| compound | space group | method | result |
|---|---|---|---|
| Sc₂Cr₃Si₄ | P2₁/c, no. 14 | r2SCAN | energy above the ground-state hull 0.0 meV per atom; cohesion energy 4.66 eV/atom; DOS(EF) 0.19 per eV per atom; γ_bare 4.05 mJ/(mol K²); density 4.68 g/cm³ |
| BaAg₂S₂ | P-3m1, no. 164 | r2SCAN | CV at 50 K 60.0 J/(mol K); CV at 100 K 93.5 J/(mol K); CV at 200 K 114.5 J/(mol K); CV at 298 K 120.0 J/(mol K); CV at 600 K 123.5 J/(mol K); CV at 1000 K 124.5 J/(mol K) |